DFT results

SrNb₂O₆ (space group No. 162)
functional: r²SCAN
DOS effective mass md* of the conduction band: 14 m₀
effective density of states in the conduction band at 300 K: 1.4e+21 per cm³
energy distance from the lowest conduction band to the next: 0.00 eV
hole effective mass mp*: 2.7 m₀
hole density-of-states effective mass: 7.8 m₀
VB effective density of states at 300 K: 5.4e+20 per cm³

Al₂GeO₄(OH)₂ (space group No. 15)
functional: r²SCAN
DOS effective mass md* of the conduction band: 0.45 m₀
effective density of states in the conduction band at 300 K: 7.6e+18 per cm³
energy distance from the lowest conduction band to the next: 1.43 eV
hole effective mass mp*: 10 m₀
hole density-of-states effective mass: 26 m₀
VB effective density of states at 300 K: 3.2e+21 per cm³

K2CeMgSe4 (space group P2/m)
functional: r2SCAN+rVV10
DOS effective mass md* of the conduction band: 36 m₀
effective density of states in the conduction band at 300 K: 5.4e+21 per cm³
energy distance from the lowest conduction band to the next: 0.00 eV
hole effective mass mp*: 2.3 m₀
hole density-of-states effective mass: 3.6 m₀
VB effective density of states at 300 K: 1.7e+20 per cm³

NaMnICl2 (space group P21/m)
functional: r2SCAN+U+rVV10
DOS effective mass md* of the conduction band: 11 m₀
effective density of states in the conduction band at 300 K: 8.7e+20 per cm³
CB1–CB2 separation within the CBM spin channel: 0.03 eV
hole effective mass mp*: 1.4 m₀
hole density-of-states effective mass: 4.6 m₀
VB effective density of states at 300 K: 2.5e+20 per cm³

SiO₂ (space group No. 139)
functional: r²SCAN
DOS effective mass md* of the conduction band: 0.63 m₀
effective density of states in the conduction band at 300 K: 1.2e+19 per cm³
energy distance from the lowest conduction band to the next: 1.45 eV
hole effective mass mp*: 3.2 m₀
hole density-of-states effective mass: 6.8 m₀
VB effective density of states at 300 K: 4.5e+20 per cm³

Ba₂CaCu₂ZnO₆ (space group No. 123)
functional: r²SCAN
DOS effective mass md* of the conduction band: 2.3 m₀
effective density of states in the conduction band at 300 K: 8.9e+19 per cm³
CB1–CB2 separation within the CBM spin channel: 0.00 eV
hole effective mass mp*: 0.48 m₀
hole density-of-states effective mass: 2.8 m₀
VB effective density of states at 300 K: 1.2e+20 per cm³

CsRb₂V₃F₁₂ (space group No. 2)
functional: r2SCAN+U
DOS effective mass md* of the conduction band: 20 m₀
effective density of states in the conduction band at 300 K: 2.3e+21 per cm³
CB1–CB2 separation within the CBM spin channel: 0.00 eV
exchange splitting between the conduction band minima of the two spin channels: 1.23 eV
hole density-of-states effective mass: 16 m₀
VB effective density of states at 300 K: 1.6e+21 per cm³

Sr₂HgP₂ (space group No. 36)
functional: r2SCAN+rVV10
DOS effective mass md* of the conduction band: 0.17 m₀
effective density of states in the conduction band at 300 K: 1.8e+18 per cm³
energy distance from the lowest conduction band to the next: 0.63 eV
hole effective mass mp*: 0.40 m₀
hole density-of-states effective mass: 0.52 m₀
VB effective density of states at 300 K: 9.4e+18 per cm³

GdBrCl2 (space group C2/m)
functional: r2SCAN+rVV10
DOS effective mass md* of the conduction band: 47 m₀
effective density of states in the conduction band at 300 K: 8e+21 per cm³
CB1–CB2 separation within the CBM spin channel: 0.03 eV
hole effective mass mp*: 1.6 m₀
effective hole mass in the layer plane: 2.2 m₀
hole density-of-states effective mass: 2.1 m₀

AgMgPO₄ (space group No. 2)
functional: r²SCAN
DOS effective mass md* of the conduction band: 0.59 m₀
effective density of states in the conduction band at 300 K: 1.1e+19 per cm³
energy distance from the lowest conduction band to the next: 1.55 eV
hole effective mass mp*: 3.5 m₀
hole density-of-states effective mass: 3.2 m₀
VB effective density of states at 300 K: 1.4e+20 per cm³

YMnO₄ (space group No. 141)
functional: r2SCAN+U
DOS effective mass md* of the conduction band: 5.2 m₀
effective density of states in the conduction band at 300 K: 2.9e+20 per cm³
CB1–CB2 separation within the CBM spin channel: 0.55 eV
hole effective mass mp*: 4.8 m₀
hole density-of-states effective mass: 4.2 m₀
VB effective density of states at 300 K: 2.2e+20 per cm³

BeB₂H₆ (space group No. 72)
functional: r2SCAN+rVV10
DOS effective mass md* of the conduction band: 2.4 m₀
effective density of states in the conduction band at 300 K: 9.6e+19 per cm³
energy distance from the lowest conduction band to the next: 0.28 eV
hole effective mass mp*: 1.6 m₀
hole density-of-states effective mass: 3.1 m₀
VB effective density of states at 300 K: 1.4e+20 per cm³